Calculated properties

According to HSE06+SOC, positive charge carriers (holes) in Zn2SnSiAs4 in I-42m has a peak thermoelectric power factor per relaxation time at room temperature of 8.5 ×10¹⁰ W/(m K² s), a peak thermoelectric power factor per relaxation time at 600 K of 33 ×10¹⁰ W/(m K² s) and a peak thermoelectric power factor per relaxation time at 900 K of 68 ×10¹⁰ W/(m K² s).

According to r2SCAN+SOC, conduction electrons in HgInPSe in R3m (remark: The undoped crystal's own electrons and holes change the coefficient by 10 μV/K or more up to 10¹⁸ per cm³ at 600 K and up to 10¹⁸ at 900 K, and the second set's often at heavier doping and lower temperature too. Those values hang on the gap, and on giving electrons and holes the same relaxation time. r2SCAN usually makes a gap too narrow. HSE06 gives these bands a gap of 0.55 eV) has a (S²σ/τ)_max at T = 600 K subject to abs(S) ≥ 100 μV/K of 2.0 ×10¹⁰ W/(m K² s) and a (S²σ/τ)_max at T = 900 K subject to abs(S) ≥ 100 μV/K of 3.8 ×10¹⁰ W/(m K² s).